* Cs2CeS3 (Cmc21): r²SCAN+rVV10 magnetic moment 0.00 μB/formula unit
* Fe4Ir (I4/m): DFT-r2SCAN magnetic moment 12.01 μB/formula unit
* Ag3Hg2In3Te8 (P-4): DFT-r2SCAN magnetic moment 0.00 μB/formula unit
* InAl2CrS6 (C2/c): DFT-r2SCAN magnetic moment 3.0 μB/formula unit
* CuFeF4 (Cmmm): DFT-PBEsol (remark: another spin order may be lower) magnetic moment 5.00 μB/formula unit
* Sc2O (P-3m1): DFT-r2SCAN magnetic moment 0.00 μB/formula unit
* Fe3PtAs4 (Pm): DFT-r2SCAN magnetic moment 2.22 μB/formula unit
* Co2NiAl (P4/mmm): optB88-vdW (remark: other calculations of this phase find no net moment) magnetic moment 2.77 μB/formula unit
* GeW2O6 (C2/c): DFT-r2SCAN magnetic moment 0.00 μB/formula unit
* CrB-type LaGa: r²SCAN+rVV10 (remark: the magnetic order is undecided) magnetic moment 0.11 μB/formula unit
* V4SiN3 (Cmcm): DFT-r2SCAN magnetic moment 0.00 μB/formula unit
* TiWO5 (C2/m): r²SCAN+U magnetic moment 0.00 μB/formula unit
* Ru2IrRhCo3 (Pm): DFT-PBEsol (remark: another spin order may be lower) magnetic moment 5.18 μB/formula unit
* PuO(AsO4) (C2/c): DFT-r2SCAN magnetic moment 0.00 μB/formula unit
* CaIrSn2 (Cmcm): rev-vdW-DF2 magnetic moment 0.00 μB/formula unit
* Y5Pd2Te2 (Cmce): DFT-PBEsol magnetic moment 0.00 μB/formula unit
* GdMn6Ge6 (P6/mmm): PBE+U magnetic moment 4.91 μB/formula unit
* NiC2N2S2 (P-1): rVV10+SOC magnetic moment 0.00 μB/formula unit
* SrCr2Ga2 (F222): DFT-PBE magnetic moment 0.00 μB/formula unit
* Co2CuAg (P3m1): PW91 (remark: another spin order may be lower) magnetic moment 3.35 μB/formula unit
* WOSBr (C2): r²SCAN+rVV10 magnetic moment 0.00 μB/formula unit
* MgInGaO4 (R3m): DFT-r2SCAN magnetic moment 0.00 μB/formula unit
* CuZn2GaSe4 (I-4): DFT-r2SCAN magnetic moment 0.00 μB/formula unit
* FeCoGa2 (Pmc2_1): vdW-DF-cx (remark: another spin order may be lower) magnetic moment 2.67 μB/formula unit